crystal  symmetry  method  result
Ba3Al4O9  P6322  DFT-HSE06  volume of the unit cell (32 atoms) 529.6 Å³
V5Mo  P-3m1  MACE-MPA-0 (machine-learned potential)  volume of the unit cell (6 atoms) 82.36 Å³; volume per atom 13.73 Å³
Ti2V3Cu  R-3m, no. 166  MACE-MPA-0 (machine-learned potential)  volume of the unit cell (hexagonal axes, Z = 3) 261.9 Å³
fluorite-type MgH2  -  DFT-PBEsol  volume of the unit cell (12 atoms) 105.3 Å³